Simulation summary

ZnGa4Sn [P6/mmm, #191] was studied in r2SCAN, where its field gradient Vzz (Zn) equals 1.59 ×10²¹ V/m², its field gradient's asymmetry (Zn) equals 0.00, its quadrupole coupling size (Zn) equals 4.69 MHz, its highest NQR line (Zn) equals 1.41 MHz, its field gradient Vzz (Ga) equals 5.47 ×10²¹ V/m² and its field gradient's asymmetry (Ga) equals 0.00.

Within r2SCAN+rVV10, C36H38N4O2 [C2, #5] is found to have a field gradient Vzz (O) of 16.3 ×10²¹ V/m², a field gradient's asymmetry (O) of 0.73, a quadrupole coupling size (O) of 10.1 MHz and a highest NQR line (O) of 2.80 MHz.

Within r2SCAN, Y3Mg4Ni4 [Immm, #71] is found to have a field gradient Vzz (Mg) of -0.89 ×10²¹ V/m², a field gradient's asymmetry (Mg) of 0.43, a quadrupole coupling size (Mg) of 4.26 MHz and a highest NQR line (Mg) of 1.24 MHz.

Within r2SCAN, Ca2Au9Ga3 [C222, #21] is found to have a field gradient Vzz (Ca) of 0.32 ×10²¹ V/m², a field gradient's asymmetry (Ca) of 0.01, a quadrupole coupling size (Ca) of 0.318 MHz and a highest NQR line (Ca) of 0.068 MHz.

Within r2SCAN, V6PtAu [Pm-3] is found to have a field gradient Vzz (V) of 0.89 ×10²¹ V/m², a field gradient's asymmetry (V) of 0.79, a quadrupole coupling size (V) of 1.11 MHz and a highest NQR line (V) of 0.223 MHz.

Within r2SCAN, Hf2V3Ge [P6_3/mmc, #194] is found to have a field gradient Vzz (Hf) of -14.5 ×10²¹ V/m², a field gradient's asymmetry (Hf) of 0.07, a quadrupole coupling size (Hf) of 1181 MHz, a highest NQR line (Hf) of 253 MHz, a field gradient Vzz (V) of -3.63 ×10²¹ V/m² and a field gradient's asymmetry (V) of 0.45.

LiYSiO4 [Pnma] was studied in r2SCAN, where its field gradient Vzz (Li) equals -0.062 ×10²¹ V/m², its field gradient's asymmetry (Li) equals 0.42, its quadrupole coupling size (Li) equals 0.060 MHz, its highest NQR line (Li) equals 0.031 MHz, its field gradient Vzz (Y) equals 8.29 ×10²¹ V/m² and its field gradient's asymmetry (Y) equals 0.19.

HfSb [P2_13, #198] was studied in r2SCAN, where its field gradient Vzz (Hf) equals 6.67 ×10²¹ V/m², its field gradient's asymmetry (Hf) equals 0.00, its quadrupole coupling size (Hf) equals 543 MHz, its highest NQR line (Hf) equals 116 MHz, its field gradient Vzz (Sb) equals -5.04 ×10²¹ V/m² and its field gradient's asymmetry (Sb) equals 0.00.

Within r2SCAN, Cu2Au5Zn2 [C2/m] is found to have a field gradient Vzz (Cu) of -1.51 ×10²¹ V/m², a field gradient's asymmetry (Cu) of 0.10, a quadrupole coupling size (Cu) of 8.02 MHz, a highest NQR line (Cu) of 4.02 MHz, a field gradient Vzz (Zn) of 2.84 ×10²¹ V/m² and a field gradient's asymmetry (Zn) of 0.14.

Within r2SCAN+rVV10, La2SbO [P4/nmm] is found to have a field gradient Vzz (Sb) of -0.66 ×10²¹ V/m², a field gradient's asymmetry (Sb) of 0.00, a quadrupole coupling size (Sb) of 8.64 MHz, a highest NQR line (Sb) of 2.59 MHz, a field gradient Vzz (O) of -0.73 ×10²¹ V/m² and a field gradient's asymmetry (O) of 0.00.

KNaTeCl6 [P312, #149] was studied in r2SCAN+rVV10, where its field gradient Vzz (K) equals -0.177 ×10²¹ V/m², its field gradient's asymmetry (K) equals 0.00, its quadrupole coupling size (K) equals 0.258 MHz, its highest NQR line (K) equals 0.129 MHz, its field gradient Vzz (Na) equals 0.24 ×10²¹ V/m² and its field gradient's asymmetry (Na) equals 0.00.

LaMo2Ge2C [P4/mmm, #123] was studied in r2SCAN, where its field gradient Vzz (C) equals 2.66 ×10²¹ V/m² and its field gradient's asymmetry (C) equals 0.00.